- Ti₄Al₂CO in P3̄m1, no. 164: DFT (r2SCAN) mean Bader basin volume (Ti) 10.6 Å³, mean Bader basin volume (Al) 20.9 Å³, mean Bader basin volume (C) 12.4 Å³, mean Bader basin volume (O) 10.4 Å³
- WTeSe in P-6m2: r2SCAN+rVV10 energy above hull 49 meV/atom, cohesive energy 4.85 eV/atom, density 9.38 g/cm³, formation energy with spin-orbit coupling -0.288 eV/atom
- LaPd5 on GaN(000-1): DFT (r2SCAN) interface energy 0.88 J/m²
- Ag2P2O5F2 in C2/c, electrons: HSE06 + SOC Seebeck coefficient at 600 K (doping 1e+18 per cm³) -493 μV/K, Seebeck coefficient at 600 K (doping 1e+19 per cm³) -298 μV/K, Seebeck coefficient at 600 K (doping 1e+20 per cm³) -124 μV/K
- TaNi₆Sn in P4/mmm, no. 123: DFT (PBEsol) lowest optical phonon at the zone centre (negative if imaginary) 116.3 cm⁻¹
- Cu3O2 in R-3m: DFT (r2SCAN) bulk modulus 56 GPa
- MnP-type MoAs: hybrid DFT (HSE06) bulk modulus 198 GPa
- Rh₈Pt (100) in I4/mmm, no. 139, 8.1 Å thick: HSE12s (remark: doubtful: it includes the strain energy of another functional's geometry) surface energy 2.44 J/m²
- AlPS₄ in P4̄2c, no. 112: r2SCAN and r2SCAN+rVV10 (remark: signs depend on the cell's orientation) Pockels coefficient (r41) -2.02 pm/V, Pockels coefficient (r63) -1.52 pm/V
- YPd₂In₅ in Immm, no. 71: DFT (r2SCAN) shear modulus 27.1 GPa, Young's modulus 73.5 GPa, Poisson ratio 0.36, density 8.19 g/cm³, hydrostatic bulk modulus 84.1 GPa, universal anisotropy index 0.12
- MgPdInSb₃ in P3m1, no. 156: r2SCAN+rVV10 volume 27.2 Å³ per atom
- Na₂TeO₃ (001) in P2₁/c, no. 14, terminated by O (out of NaO₂) over Te (out of TeO), O (out of TeO), NaO (out of NaO₂), Na, Na, NaO₂, TeO, TeO, NaO₂ and Na, from the bulk band edges: DFT (r2SCAN) surface ionization energy 5.68 eV
- NaGe₃SbTe₅ in R3m, no. 160, Mössbauer hyperfine parameters of 121Sb: r2SCAN+rVV10 isomer shift against InSb (Sb) -6.68 mm/s, quadrupole coupling (Sb) -1.43 mm/s, field gradient Vzz (Sb) 3.26 ×10²¹ V/m², field gradient's asymmetry (Sb) 0.00
- Sc4GeC2S in P-6m2: DFT (r2SCAN) daylight through a 10 nm film 34 %, width of hyperbolic range 0.58 eV, mean interband ε2 from 800 to 2500 nm 5.0
- CsGaTe₂ in C2/c, no. 15, temperature: 300: Boltzmann equation in PET-MAD, on a structure that the potential relaxed and DFT didn't share of the lattice thermal conductivity that is tunnelling between modes at 300 K by the Boltzmann equation in a learned potential 27.55 %, share of the heat-carrying phonons' scattering that is by four-phonon collisions at 300 K by the Boltzmann equation in a learned potential 12.8 %, free path beyond which half of the heat is carried at 300 K by the Boltzmann equation in a learned potential 16.5 nm, lattice thermal conductivity along a at 300 K by the Boltzmann equation in a learned potential 0.50 W/(m K), lattice thermal conductivity along b at 300 K by the Boltzmann equation in a learned potential 0.49 W/(m K), lattice thermal conductivity along c at 300 K by the Boltzmann equation in a learned potential 0.24 W/(m K)
- Sr₂NI in R3̄m, no. 166: r2SCAN+rVV10 and r2SCAN strongest infrared line 235 cm-1, strongest infrared line's intensity 1866 km/mol, total infrared intensity 2489 km/mol, highest polar longitudinal frequency 422 cm-1
- Fe₃Pd₁₂Ga in P4/mmm, no. 123: DFT (r2SCAN) calculated band gap 0.00 eV
- half-Heusler ErPdSb: DFT (r2SCAN) mean Bader basin volume (Er) 16.3 Å³, mean Bader basin volume (Pd) 22.3 Å³, mean Bader basin volume (Sb) 30.6 Å³
- LaCuAl in P6̄m2, no. 187, at the lattice parameters of LaPdAl: DFT (r2SCAN) mean distance to the nearest neighbour 2.818 Å, mean distance from the Cu site to its 3 nearest neighbours 2.577 Å
- a-Zr₇₈P₂₂: DFT (r2SCAN) (remark: a learned potential made the glass; not converged) thermopower at 300 K 1.5 μV/K
- Y₂Ni₃AlSi₄ in P4̄m2, no. 115: DFT (r2SCAN) mean interband ε2 from 800 to 2500 nm 22
- Pd₂Pt₂SeS₃ in P4̄m2, no. 115: hybrid DFT (HSE06) calculated band gap 0.77 eV
- Hf6NiSn2 in P-62m: DFT (r2SCAN) electrons per atom (filled shells, Sn 5p) 3.0, band centre from the Fermi level (filled shells, Sn 5p) -3.03 eV
- hanawaltite (Hg₇O₃Cl₂), +2% (001) biaxial strain, out-of-plane dimension fixed: hybrid DFT (HSE06) calculated band gap 1.88 eV